DFT results

* CrN (space group I4/mmm): DFT-PBEsol density of states within about 0.4 eV of the Fermi energy 0.800 states/eV per atom, largest atomic spin magnetic moment 2.069 μB; vs experimental value: CrN (phase not stated): ordered moment 2.4 μB (for Cr, 77 K)
* tetragonal Ni$_{9}$InSi$_{2}$ (space group P4/mmm, No. 123): DFT (r2SCAN) Fermi-level DOS projected onto Ni 3d orbitals (per eV per Ni atom) 0.77, Fermi-level DOS projected onto In 5s orbitals (per eV per In atom) 0.11, Fermi-level DOS projected onto In 5p orbitals (per eV per In atom) 0.065, Fermi-level DOS projected onto Si 3p orbitals (per eV per Si atom) 0.093
* monoclinic technetium(IV) oxide (space group P2$_{1}$/c, No. 14), at 600 K: DFT (r2SCAN) κ$_{lat}$ (a axis) 13 W/(m·K), κ$_{ph}$ ∥ b 16 W/(m·K), phonon thermal conductivity parallel to c 13 W/(m·K)
* cubic Er$_{3}$Cu$_{3}$Sb$_{4}$ (space group I$\bar{4}$3d, No. 220): DFT (r2SCAN) rms vibrational amplitude of erbium along a single axis at T = 298 K 0.089 angstrom, rms vibrational amplitude of copper along a single axis at T = 298 K 0.086 angstrom, rms vibrational amplitude of antimony along a single axis at T = 298 K 0.076 angstrom